Simulation summary

Within DFT-r2SCAN, tetragonal Pd2 Zn1 Zr3 (space group P4mm) is found to have a unit cell volume of 111.1 Å³ and a number of atoms in the cell of 6. TlBa2TaO6 (space group Fm-3m) was studied in DFT-r2SCAN, where its volume of the conventional unit cell (40 atoms) equals 599.2 Å³. trigonal Be5 Cd1 Te6 (space group P31m) was studied in optPBE-vdW, where its conventional cell volume (Z = 1) equals 299.6 Å³. orthorhombic Pd1 Si1 Te1 (space group Pca2_1) was studied in DFT-r2SCAN, where its unit-cell volume equals 242.7 Å³ and its number of formula units Z equals 4. trigonal Cu1 Ga1 O1 S1 (space group P3m1) was studied in DFT-PBEsol, where its unit cell volume equals 59.37 Å³ and its number of atoms in the cell equals 4. Within r²SCAN+rVV10, C20H17NO2 (space group P1) is found to have a unit cell volume of 707.2 Å³ and a number of formula units Z of 2. tetragonal C2 Hf1 Si1 (space group P-4m2) was studied in DFT-PBEsol, where its volume of the conventional unit cell (4 atoms) equals 51.77 Å³. Cd2ZnSe3 (space group I-4m2) was studied in DFT-PBEsol, where its cell volume V equals 314.2 Å³ and its number of atoms in the cell equals 12. LuNbSe4 (space group C2/c) was studied in SevenNet-l3i5 (machine-learned potential), where its unit cell volume (Z = 4) equals 587.3 Å³. hexagonal cesium antimonide (space group P6_3/mmc) was studied in PET-MAD-S 1.6 (machine-learned potential), where its cell volume V (Z = 2) equals 447.7 Å³ and its volume per atom equals 55.96 Å³. rhombohedral Ga2 Se1 Te1 (space group R3m) was studied in PBEsol+D3, where its volume of the conventional unit cell (hexagonal axes) equals 322.2 Å³, its number of formula units Z equals 3 and its volume per atom equals 26.85 Å³. Within r²SCAN+U, In3WO6 (space group R3) is found to have a unit cell volume (hexagonal axes, 120 atoms) of 1559 Å³. Within vdW-DF2, triclinic ordered Al0.25Ga0.75O (space group P1) is found to have a unit cell volume of 132.4 Å³ and a number of atoms in the cell of 8. Within DFT-r2SCAN, beta-nickel hydride is found to have a unit cell volume of 50.01 Å³ and a number of atoms in the cell of 8. orthorhombic Ga1 Se1 Te1 Tl1 (space group Fmmm) was studied in MACE-MPA-0 (machine-learned potential), where its volume of the conventional unit cell equals 982.4 Å³ and its number of atoms in the cell equals 32. Within r²SCAN+rVV10, monoclinic Ba2 S4 Sn1 (space group P2_1/c) is found to have a cell volume (Z = 4) of 803.3 Å³. rhombohedral Mn2 Sb2 Sr3 Te2 (space group R-3m) was studied in DFT-r2SCAN, where its volume of the conventional unit cell (hexagonal axes, Z = 3) equals 875.3 Å³ and its volume per atom equals 32.42 Å³. monoclinic ZrO2 (space group P21/c) was studied in MACE-MPA-0+D3(BJ) (machine-learned potential), where its cell volume V (12 atoms) equals 145.0 Å³. orthorhombic H2 Ta2 W1 (space group Imm2) was studied in DFT-r2SCAN, where its unit cell volume equals 113.3 Å³, its number of atoms in the cell equals 10 and its volume per atom equals 11.33 Å³. tetragonal Mo4 W5 (space group I4/mmm) was studied in WC, where its conventional cell volume equals 282.8 Å³ and its number of atoms in the cell equals 18. Na2CuAlP2 (space group Ibam) was studied in vdW-DF3-opt2, where its volume of the unit cell (Z = 4) equals 429.8 Å³ and its volume per atom equals 17.91 Å³. monoclinic In1 Na1 S1 Te1 (space group Cc) was studied in PET-MAD-S 1.6+D3(BJ) (machine-learned potential), where its unit-cell volume equals 492.1 Å³, its number of formula units Z equals 4 and its volume per atom equals 30.76 Å³. ZrMnFePd5 (space group I4mm) was studied in DFT-r2SCAN, where its cell volume (16 atoms) equals 242.9 Å³. trigonal Na2 Nb3 Tc3 Te6 (space group P3_1) was studied in r²SCAN+rVV10, where its conventional cell volume (Z = 3) equals 1034 Å³. Within DFT-PBEsol, β-ZrSi (space group Cmcm) is found to have a unit-cell volume (8 atoms) of 137.9 Å³. monoclinic Co1 Ni3 Si4 (space group Pm) was studied in DFT-PBEsol, where its volume of the conventional unit cell (Z = 2) equals 187.5 Å³. orthorhombic In1 La2 O5 Rb1 (space group Pnma) was studied in DFT-r2SCAN, where its unit-cell volume (36 atoms) equals 609.1 Å³. Within DFT-r2SCAN, NiAuCu3In (space group P3m1) is found to have a cell volume (6 atoms) of 82.98 Å³. IrRhCu6 (space group P-6m2) was studied in DFT-PBE, where its unit cell volume equals 101.5 Å³ and its number of formula units Z equals 1. Within HSE06+D3, triclinic In16 Lu1 S48 Sc15 (space group P1) is found to have a cell volume (Z = 1) of 1795 Å³. monoclinic C3 Hf2 Nb1 (space group C2/m) was studied in DFT-PBEsol, where its unit cell volume equals 141.4 Å³ and its number of atoms in the cell equals 12. WMoSi4 (space group Cmmm) was studied in PET-OMat-S (machine-learned potential), where its conventional cell volume equals 163.5 Å³, its number of formula units Z equals 2 and its volume per atom equals 13.63 Å³.